Calculated properties

At the r²SCAN+rVV10 level, La₂Pd₂O₅ (P4₂/m) shows a magnetization M of 0.00 μ_B/atom.
According to r2SCAN, NpZr₃N₆ (R3̄) has a magnetization M of 0.00 μ_B/atom.
At the r2SCAN level, CsRb₂MnH₆ (Fm3̄m) shows a magnetization M of 0.20 μ_B/atom.
At the r²SCAN+rVV10 level, AgMn₂AlTe₄ (P4̄m2) shows a magnetization M of 0.00 μ_B/atom.
According to r2SCAN, Y8RhZn2 (C2/m) has a magnetization M of 0.03 μ_B/atom.
According to PBE0, VHf₂Pt₂S₁₀ (P3̄m1) has a magnetization M of 0.07 μ_B/atom.
According to r²SCAN+U, CeMoO₄Cl (P2₁/c) has a magnetization M of 0.14 μ_B/atom.
At the optB86b-vdW level, 4Ha-tantalum diselenide shows a magnetization M of 0.00 μ_B/atom.
According to r²SCAN+U, FeAlBO₄ (Pnma) has a magnetization M of 0.00 μ_B/atom.
At the r2SCAN level, CaCo₂AlSi₂ (Amm2) shows a magnetization M of 0.00 μ_B/atom.
At the r2SCAN level, CrIr₂MoO₁₀ (P1) shows a magnetization M of 0.00 μ_B/atom.
At the r2SCAN level, ordered Fe₃Sn₀.₅Si₀.₅ (P4/mmm) shows a magnetization M of 1.89 μ_B/atom.